Computed values

* AgFrCl3 [Pm-3m]: r2SCAN+rVV10 energy above the hull (EAH) 0.0 meV/atom, N(E_F) 0.26 per eV per atom, band-structure Sommerfeld coefficient γ_band 3.00 mJ/(mol K²), crystal density 5.37 g/cm3, ΔH_f (incl. SOC) -1.381 eV atom⁻¹
* BaAuSn2 [Cmcm]: r2SCAN energy above the hull (EAH) 85 meV/atom, cohesive energy E_c 3.59 eV atom⁻¹, N(E_F) 0.30 per eV per atom, band-structure Sommerfeld coefficient γ_band 2.88 mJ/(mol K²), crystal density 8.16 g/cm3, ΔH_f (incl. SOC) -0.600 eV atom⁻¹
* SnCdCu2Te2Se2 [Fmm2]: r2SCAN+rVV10 energy above the hull (EAH) 32 meV/atom, cohesive energy E_c 3.26 eV atom⁻¹, N(E_F) 0.013 per eV per atom, band-structure Sommerfeld coefficient γ_band 0.24 mJ/(mol K²), crystal density 5.95 g/cm3, ΔH_f (incl. SOC) -0.317 eV atom⁻¹
* AlPdSi [F-43m]: r2SCAN energy above the hull (EAH) 120 meV/atom, cohesive energy E_c 4.62 eV atom⁻¹, N(E_F) 0.32 per eV per atom, band-structure Sommerfeld coefficient γ_band 2.25 mJ/(mol K²), crystal density 5.53 g/cm3
* AgPtPdFe [P4mm]: r2SCAN energy above the hull (EAH) 33 meV/atom, cohesive energy E_c 4.51 eV atom⁻¹, N(E_F) 0.46 per eV per atom, band-structure Sommerfeld coefficient γ_band 4.32 mJ/(mol K²), crystal density 12.78 g/cm3, ΔH_f (incl. SOC) -0.165 eV atom⁻¹
* Bi2Sn2Au3 [C2/m]: r2SCAN+rVV10 energy above the hull (EAH) 24 meV/atom, cohesive energy E_c 3.41 eV atom⁻¹, N(E_F) 0.35 per eV per atom, band-structure Sommerfeld coefficient γ_band 5.74 mJ/(mol K²), crystal density 11.6 g/cm3, ΔH_f (incl. SOC) -0.053 eV atom⁻¹
* NiYSrTe3 [C2/m]: r2SCAN+rVV10 energy above the hull (EAH) 92 meV/atom, cohesive energy E_c 4.45 eV atom⁻¹, N(E_F) 0.26 per eV per atom, band-structure Sommerfeld coefficient γ_band 3.72 mJ/(mol K²), crystal density 5.90 g/cm3, ΔH_f (incl. SOC) -1.319 eV atom⁻¹
* Sc4Sb2AsTe [P2/m]: r2SCAN energy above the hull (EAH) 47 meV/atom, cohesive energy E_c 4.58 eV atom⁻¹, N(E_F) 0.29 per eV per atom, band-structure Sommerfeld coefficient γ_band 5.36 mJ/(mol K²), crystal density 5.38 g/cm3, ΔH_f (incl. SOC) -1.286 eV atom⁻¹
* CuAg2NaCl5 [Cmc21]: r2SCAN+U+rVV10 energy above the hull (EAH) 97 meV/atom, N(E_F) 0.28 per eV per atom, band-structure Sommerfeld coefficient γ_band 5.94 mJ/(mol K²), crystal density 3.79 g/cm3
* La3AgIn3 [C2/m]: r2SCAN energy above the hull (EAH) 33 meV/atom, cohesive energy E_c 3.70 eV atom⁻¹, N(E_F) 0.61 per eV per atom, band-structure Sommerfeld coefficient γ_band 10.08 mJ/(mol K²), crystal density 6.79 g/cm3
* Ag3CuRh2O6 [C2/m]: r2SCAN+U energy above the hull (EAH) 0.0 meV/atom, N(E_F) 0.20 per eV per atom, band-structure Sommerfeld coefficient γ_band 5.5 mJ/(mol K²), crystal density 7.67 g/cm3
* RhGa12Al6 [P-1]: r2SCAN energy above the hull (EAH) 106 meV/atom, cohesive energy E_c 3.26 eV atom⁻¹, N(E_F) 0.31 per eV per atom, band-structure Sommerfeld coefficient γ_band 13.9 mJ/(mol K²), crystal density 5.43 g/cm3
* Au6Ir3Ba14 [P3m1]: r2SCAN energy above the hull (EAH) 48 meV/atom, cohesive energy E_c 3.54 eV atom⁻¹, N(E_F) 0.59 per eV per atom, band-structure Sommerfeld coefficient γ_band 32.0 mJ/(mol K²), crystal density 6.87 g/cm3, ΔH_f (incl. SOC) -0.456 eV atom⁻¹
* TlCeFeS3 [Cmcm]: r2SCAN+rVV10 energy above the hull (EAH) 66 meV/atom, cohesive energy E_c 4.72 eV atom⁻¹, N(E_F) 0.18 per eV per atom, band-structure Sommerfeld coefficient γ_band 2.64 mJ/(mol K²), crystal density 5.48 g/cm3, ΔH_f (incl. SOC) -1.219 eV atom⁻¹
* Pd6La2Sb3 [P-62m]: r2SCAN energy above the hull (EAH) 76 meV/atom, cohesive energy E_c 4.46 eV atom⁻¹, N(E_F) 0.35 per eV per atom, band-structure Sommerfeld coefficient γ_band 9.1 mJ/(mol K²), crystal density 8.88 g/cm3, ΔH_f (incl. SOC) -0.808 eV atom⁻¹
* ZnRh2Sc6 [Immm]: r2SCAN energy above the hull (EAH) 34 meV/atom, cohesive energy E_c 4.61 eV atom⁻¹, N(E_F) 0.97 per eV per atom, band-structure Sommerfeld coefficient γ_band 20.61 mJ/(mol K²), crystal density 4.89 g/cm3
* AuMg8 [I4/mmm]: r2SCAN energy above the hull (EAH) 66 meV/atom, cohesive energy E_c 2.03 eV atom⁻¹, N(E_F) 0.36 per eV per atom, band-structure Sommerfeld coefficient γ_band 7.65 mJ/(mol K²), crystal density 3.46 g/cm3, ΔH_f (incl. SOC) -0.131 eV atom⁻¹
* MnAg2Te3 [C2/c]: r2SCAN+rVV10 energy above the hull (EAH) 62 meV/atom, cohesive energy E_c 3.07 eV atom⁻¹, N(E_F) 0.30 per eV per atom, band-structure Sommerfeld coefficient γ_band 4.32 mJ/(mol K²), crystal density 7.16 g/cm3, ΔH_f (incl. SOC) -0.180 eV atom⁻¹
* PdLa2Si2 [C2/m]: r2SCAN energy above the hull (EAH) 8 meV/atom, cohesive energy E_c 5.18 eV atom⁻¹, N(E_F) 0.43 per eV per atom, band-structure Sommerfeld coefficient γ_band 5.00 mJ/(mol K²), crystal density 6.12 g/cm3
* Ag4MgLa5 [P4/mmm]: r2SCAN energy above the hull (EAH) 15 meV/atom, cohesive energy E_c 3.51 eV atom⁻¹, N(E_F) 0.83 per eV per atom, band-structure Sommerfeld coefficient γ_band 19.6 mJ/(mol K²), crystal density 6.71 g/cm3
* Zn9Au2Y3 [Immm]: r2SCAN energy above the hull (EAH) 28 meV/atom, cohesive energy E_c 2.79 eV atom⁻¹, N(E_F) 0.38 per eV per atom, band-structure Sommerfeld coefficient γ_band 12.7 mJ/(mol K²), crystal density 8.33 g/cm3, ΔH_f (incl. SOC) -0.476 eV atom⁻¹
* InAgCoLa2 [P4/mmm]: r2SCAN energy above the hull (EAH) 168 meV/atom, cohesive energy E_c 3.78 eV atom⁻¹, N(E_F) 0.82 per eV per atom, band-structure Sommerfeld coefficient γ_band 9.60 mJ/(mol K²), crystal density 6.91 g/cm3
* V5RbTe8 [C2/m]: r2SCAN+rVV10 energy above the hull (EAH) 0.0 meV/atom, cohesive energy E_c 3.91 eV atom⁻¹, N(E_F) 0.36 per eV per atom, band-structure Sommerfeld coefficient γ_band 12.0 mJ/(mol K²), crystal density 6.05 g/cm3, ΔH_f (incl. SOC) -0.649 eV atom⁻¹
* Sc3RuC3 [Cmcm]: r2SCAN energy above the hull (EAH) 71 meV/atom, cohesive energy E_c 6.41 eV atom⁻¹, N(E_F) 0.64 per eV per atom, band-structure Sommerfeld coefficient γ_band 10.57 mJ/(mol K²), crystal density 4.75 g/cm3
* Sr2PdAl7 [P-4m2]: r2SCAN energy above the hull (EAH) 45 meV/atom, cohesive energy E_c 3.66 eV atom⁻¹, N(E_F) 0.35 per eV per atom, band-structure Sommerfeld coefficient γ_band 8.2 mJ/(mol K²), crystal density 3.64 g/cm3
* Cu6RhNiSr2 [R-3]: r2SCAN energy above the hull (EAH) 112 meV/atom, cohesive energy E_c 3.70 eV atom⁻¹, N(E_F) 0.50 per eV per atom, band-structure Sommerfeld coefficient γ_band 11.7 mJ/(mol K²), crystal density 6.77 g/cm3
* ZnPt7 [Fm-3m]: r2SCAN energy above the hull (EAH) 0.0 meV/atom, cohesive energy E_c 5.36 eV atom⁻¹, N(E_F) 1.16 per eV per atom, band-structure Sommerfeld coefficient γ_band 21.76 mJ/(mol K²), crystal density 19.75 g/cm3, ΔH_f (incl. SOC) -0.206 eV atom⁻¹
* V3Pd2 [I4/mmm]: r2SCAN energy above the hull (EAH) 0.0 meV/atom, cohesive energy E_c 4.67 eV atom⁻¹, N(E_F) 0.77 per eV per atom, band-structure Sommerfeld coefficient γ_band 9.05 mJ/(mol K²), crystal density 8.63 g/cm3
* AgCuSc [P4/nmm]: r2SCAN energy above the hull (EAH) 19 meV/atom, cohesive energy E_c 3.85 eV atom⁻¹, N(E_F) 0.34 per eV per atom, band-structure Sommerfeld coefficient γ_band 2.40 mJ/(mol K²), crystal density 7.16 g/cm3
* KPuIrO6 [C2/m]: r2SCAN energy above the hull (EAH) 104 meV/atom, cohesive energy E_c 4.97 eV atom⁻¹, N(E_F) 0.17 per eV per atom, band-structure Sommerfeld coefficient γ_band 3.69 mJ/(mol K²), crystal density 6.53 g/cm3, ΔH_f (incl. SOC) -1.901 eV atom⁻¹
* Pd9SrSb2 [I41/amd]: r2SCAN energy above the hull (EAH) 6 meV/atom, cohesive energy E_c 4.12 eV atom⁻¹, N(E_F) 0.42 per eV per atom, band-structure Sommerfeld coefficient γ_band 11.8 mJ/(mol K²), crystal density 9.92 g/cm3, ΔH_f (incl. SOC) -0.461 eV atom⁻¹
* Zn5Rh6V [Cmmm]: r2SCAN energy above the hull (EAH) 0.0 meV/atom, cohesive energy E_c 4.23 eV atom⁻¹, N(E_F) 0.44 per eV per atom, band-structure Sommerfeld coefficient γ_band 12.4 mJ/(mol K²), crystal density 10.37 g/cm3